{"formula": "Ag6BiCl12", "sg": "R-3", "xc": "r2SCAN+rVV10", "magnetisation [T]": 0.018, "spin polarisation at Fermi level [%]": 0.0}
{"formula": "CsCr2ZrO8", "sg": "P-3m1", "xc": "r2SCAN+U", "formation energy [eV per atom]": -2.33}
{"formula": "olivine-type sodium lutetium germanate", "xc": "DFT-r2SCAN", "nearest neighbours (Ge–O) [Å]": 1.73, "nearest neighbours (Lu–O) [Å]": 2.17, "nearest neighbours (Na–O) [Å]": 2.33}
{"formula": "Bi2Hg3S2Cl8", "sg": "C2/m, #12", "xc": "r2SCAN+rVV10", "remark": "without LO-TO splitting", "highest zone-center phonon [cm⁻¹]": 348}
{"formula": "Cs2Sc2US6", "sg": "C2/m", "xc": "r2SCAN+rVV10", "energy above hull [meV/atom]": 0.0, "cohesive energy [eV/atom]": 5.11, "density [g/cm³]": 4.13, "formation energy with spin-orbit coupling [eV/atom]": -1.980}
{"formula": "Bi4PdO7", "sg": "C2/m, #12", "xc": "DFT-r2SCAN", "energy above hull [meV/atom]": 100, "cohesive energy [eV/atom]": 3.84, "density [g/cm³]": 9.89, "formation energy with spin-orbit coupling [eV/atom]": -0.917}
{"formula": "Ag3Sn", "sg": "Imm2, #44", "measured": "Ag3Sn (Pmmn): band gap = 0 eV (a metal, no gap)", "xc": "DFT-HSE06", "calculated band gap [eV]": 0.00}
{"formula": "ThSi3O8", "sg": "C2/m, #12", "xc": "DFT-HSE06", "calculated least direct gap [eV]": 6.38}
{"formula": "Zr2Ni4GaSb", "sg": "P-3m1, #164", "case": "(10-10)-oriented surface, 10.7-Å-thick slab", "xc": "DFT-HSE06", "calculated band gap [eV]": 0.00}
{"formula": "La6CO5", "sg": "C2/m, #12", "xc": "DFT-r2SCAN", "mean Bader charge (La) [e]": 1.58, "mean Bader charge (C) [e]": -2.09, "mean Bader charge (O) [e]": -1.48}
{"formula": "Tl2WSe4", "sg": "C2, #5", "xc": "DFT-r2SCAN", "calculated least direct gap [eV]": 0.99}
{"formula": "CuMnSiO4", "sg": "F222, #22", "xc": "r2SCAN+U", "magnetic moment [μB per atom]": 0.00}
{"formula": "RbLiSnCl4", "sg": "P2_1/m, #11", "xc": "r2SCAN+rVV10", "field gradient Vzz (Rb) [×10²¹ V/m²]": -2.12, "field gradient's asymmetry (Rb)": 0.48, "quadrupole coupling size (Rb) [MHz]": 6.85, "highest NQR line (Rb) [MHz]": 3.56, "field gradient Vzz (Li) [×10²¹ V/m²]": -0.094, "field gradient's asymmetry (Li)": 0.45}
{"formula": "Hf3NiPd3As4", "sg": "Pm, #6", "xc": "DFT-r2SCAN", "plasma frequency [eV]": 0.88, "rms Fermi velocity [×10⁵ m/s]": 2.20, "resistivity times mean free path [×10⁻¹⁶ Ω m²]": 157, "lowest plasma frequency [eV]": 0.57, "highest plasma frequency [eV]": 1.15, "resistivity times mean free path along best axis [×10⁻¹⁶ Ω m²]": 90.1}
{"formula": "Mn13Fe3", "sg": "Amm2, #38", "case": "(100) in-plane biaxial strain of +1.2%", "xc": "MEAM (force field)", "volume [Å³ per atom]": 12.4}
{"formula": "La2Cu2GeAl", "sg": "P-6m2, #187", "xc": "DFT-PBEsol", "density of states within about 0.2 eV of the Fermi level [states/eV per atom]": 0.855, "shear modulus (Hill average) [GPa]": 26.73, "Young's modulus (Hill average) [GPa]": 71.57, "elastic constant C11 [GPa]": 125.3, "elastic constant C12 [GPa]": 54.53, "elastic constant C13 [GPa]": 63.27}
{"formula": "Tl2DyBiSe4", "sg": "P2/m", "xc": "r2SCAN+rVV10", "remark": "4f levels left out", "energy above hull [meV/atom]": 3, "density [g/cm³]": 7.84, "formation energy with spin-orbit coupling [eV/atom]": -0.992}
{"formula": "Zn2AlCr3Se8", "sg": "R-3m, #166", "xc": "DFT-r2SCAN", "electron effective mass [electron masses]": 1.20}
{"formula": "cubic barium zirconium oxide", "case": "vanadium incorporated on the Zr sublattice", "xc": "r2SCAN with HSE06 band edges", "unpaired electrons (charge +1)": 0.00, "unpaired electrons (charge 0)": 1, "unpaired electrons (charge -1)": 2, "unpaired electrons (charge -2)": 3}
{"formula": "yttrium(III) selenate (Y2(SeO4)3)", "sg": "R-3c, #167", "xc": "DFT-HSE06", "electronic permittivity": 2.36, "refractive index": 1.54, "birefringence": 0.013, "reflectance below the gap": 0.045, "electronic polarisability [Å³ per formula unit]": 24.5}
{"formula": "Sc3Ni6Ga2", "sg": "Im-3m, #229", "xc": "DFT-r2SCAN", "electrons per atom (filled shells, Sc 3d)": 1.9, "band centre from the Fermi level (filled shells, Sc 3d) [eV]": -2.14, "electrons per atom (filled shells, Ni 3d)": 8.9, "band centre from the Fermi level (filled shells, Ni 3d) [eV]": -2.16, "electrons per atom (filled shells, Ga 4s)": 1.3, "band centre from the Fermi level (filled shells, Ga 4s) [eV]": -7.40}
{"formula": "NbNiB2", "sg": "Pnma, #62", "xc": "DFT-r2SCAN", "volume [Å³ per atom]": 9.6}
{"formula": "Y2Ag3SbSe6", "sg": "C2/m, #12", "xc": "DFT-r2SCAN", "bulk over shear modulus": 3.34, "longitudinal sound speed [km/s]": 3.70, "transverse sound speed [km/s]": 1.71, "mean sound speed [km/s]": 1.93, "Debye temperature [K]": 199, "minimum lattice thermal conductivity [W/(m K)]": 0.48}
{"formula": "LiCaCoH6", "sg": "F-43m", "case": "+1% biaxial strain in the (110) plane", "xc": "DFT-r2SCAN", "lowest optical phonon at the zone centre (negative if imaginary) [cm⁻¹]": 161.0, "mean electronic relative permittivity": 3.940, "long-wavelength refractive index (mean over directions)": 1.985}
{"formula": "HfZnGa2", "sg": "I4/mmm, #139", "xc": "DFT-PBEsol", "formation energy [eV per atom]": -0.36}
{"formula": "ordered Mg0.5Hg0.5O", "sg": "R-3m, #166", "xc": "optB88-vdW", "electron effective mass [electron masses]": 0.40}
{"formula": "YTeI", "sg": "P4/nmm", "xc": "DFT-PBEsol", "remark": "doubtful", "mean electronic relative permittivity": 11.45, "long-wavelength refractive index (mean over directions)": 3.384}
{"formula": "CaPdGe", "sg": "P63/mmc", "xc": "DFT-PBEsol", "resistivity times mean free path, ρλ (along c) [10⁻¹⁶ Ω m²]": 11.54}
{"formula": "ordered InSe0.75S0.25", "sg": "P6_3mc, #186", "case": "at 600 kelvin", "xc": "r2SCAN+rVV10", "frequency below which heat is carried (50%) [cm-1]": 43, "frequency below which heat is carried (90%) [cm-1]": 78}
{"formula": "BiFeO4", "sg": "Cmmm, #65", "xc": "r2SCAN+U", "mean Bader basin volume (Bi) [Å³]": 12.6, "mean Bader basin volume (Fe) [Å³]": 7.8, "mean Bader basin volume (O) [Å³]": 13.0}
{"formula": "Nb3Se4", "sg": "C2/m, #12", "xc": "DFT-r2SCAN", "elastic constant (C11) [GPa]": 154, "elastic constant (C12) [GPa]": 50.2, "elastic constant (C13) [GPa]": 55.1, "elastic constant (C22) [GPa]": 167, "elastic constant (C23) [GPa]": 53.7, "elastic constant (C33) [GPa]": 188}
{"formula": "delta-iron monoselenide", "xc": "DFT-r2SCAN", "magnetic moment [μB per atom]": 0.00}